Computed values

crystal & symmetry & case & theory & result \\
\hline
Ti$_{3}$MgC & Pm$\bar{3}$m & - & r2SCAN meta-GGA & a-axis length 4.247 Å \\
YAcNa$_{2}$Se$_{4}$ & P2/m & - & r2SCAN meta-GGA & a-axis length 7.390 Å; cell length b 4.318 Å; unit-cell edge length c 7.503 Å; ρ 4.995 g/cm^3; average nearest-neighbor distance 2.975 Å; ∠(a, c) of the conventional cell 109.8 deg \\
Hf3Pd3Zn2 & P63/mcm & Ni substituting for Zn, 1 in 8 & r2SCAN meta-GGA & a-axis length 7.838 Å; unit-cell edge length c 5.167 Å; average nearest-neighbor distance at the 8-coordinate dopant site 2.668 Å; lattice volume change on a per-atom basis -0.439 % \\
GaPSSe$_{3}$ & P1 & biaxial ε$_{∥}$ = +1.5%, (001) plane & r2SCAN meta-GGA & a-axis length 5.854 Å; cell length b 5.949 Å; unit-cell edge length c 6.097 Å; ρ 3.904 g/cm^3; average nearest-neighbor distance 2.181 Å; smallest first-neighbour distance of selenium 2.216 Å \\